r2SCAN shifted to the HSE06 gap + spin-orbit coupling gives Sr$_2$BiInS$_5$ (strontium bismuth indium sulfide) (Cmc2$_1$) a computed absorption threshold measured from the band-gap energy of 0.43 eV, an E$_{onset}$ (direct absorption, α = 10/μm) of 2.72 eV, a direct optical absorption coefficient α at λ = 589 nm of 0.00 per μm and an ideal solar cell efficiency for a 0.5 μm thick absorber with direct absorption only of 9.5 %.
r2SCAN shifted to the HSE06 gap gives CsPb$_2$NpO$_6$ (cesium lead neptunium oxide) (R3) a computed absorption threshold measured from the band-gap energy of 0.02 eV, an E$_{onset}$ (direct absorption, α = 10/μm) of 3.37 eV, a direct optical absorption coefficient α at λ = 589 nm of 0.00 per μm and an ideal solar cell efficiency for a 0.5 μm thick absorber with direct absorption only of 12.9 %.
r2SCAN shifted to the HSE06 gap + spin-orbit coupling predicts that CuAt (I4/m) has a computed absorption threshold measured from the band-gap energy of 0.13 eV, an E$_{onset}$ (direct absorption, α = 10/μm) of 1.31 eV, a direct optical absorption coefficient α at λ = 589 nm of 13 per μm and an ideal solar cell efficiency for a 0.5 μm thick absorber with direct absorption only of 26.6 %.
r2SCAN+rVV10 shifted to the HSE06 gap predicts that K$_6$NbTlAs$_4$ (potassium niobium thallium arsenide) (Pnma) has a computed absorption threshold measured from the band-gap energy of 0.07 eV, an E$_{onset}$ (direct absorption, α = 10/μm) of 1.98 eV, a direct optical absorption coefficient α at λ = 589 nm of 18 per μm and an ideal solar cell efficiency for a 0.5 μm thick absorber with direct absorption only of 24.9 %.
r2SCAN+rVV10 shifted to the HSE06 gap gives Ge$_4$TeSe$_3$ (R3m) a computed absorption threshold measured from the band-gap energy of 0.12 eV, an E$_{onset}$ (direct absorption, α = 10/μm) of 1.10 eV, a direct optical absorption coefficient α at λ = 589 nm of 71 per μm and an ideal solar cell efficiency for a 0.5 μm thick absorber with direct absorption only of 7.5 %.
r2SCAN shifted to the HSE06 gap gives NdY$_3$S$_6$ (neodymium yttrium sulfide) (P2$_1$/m) (remark: 4f levels left out) a computed absorption threshold measured from the band-gap energy of 0.66 eV, an E$_{onset}$ (direct absorption, α = 10/μm) of 3.77 eV, a direct optical absorption coefficient α at λ = 589 nm of 0.030 per μm and an ideal solar cell efficiency for a 0.5 μm thick absorber with direct absorption only of 9.4 %.
r2SCAN+rVV10 shifted to the HSE06 gap predicts that BaAs$_2$Te$_4$ (Fdd2) has a computed absorption threshold measured from the band-gap energy of 0.32 eV, an E$_{onset}$ (direct absorption, α = 10/μm) of 1.62 eV, a direct optical absorption coefficient α at λ = 589 nm of 27 per μm and an ideal solar cell efficiency for a 0.5 μm thick absorber with direct absorption only of 20.9 %.
r2SCAN+rVV10 shifted to the HSE06 gap predicts that Ca$_3$HoSb$_3$ (calcium holmium antimonide) (Cc) (remark: 4f levels left out) has a computed absorption threshold measured from the band-gap energy of 0.32 eV, an E$_{onset}$ (direct absorption, α = 10/μm) of 1.66 eV, a direct optical absorption coefficient α at λ = 589 nm of 36 per μm and an ideal solar cell efficiency for a 0.5 μm thick absorber with direct absorption only of 22.3 %.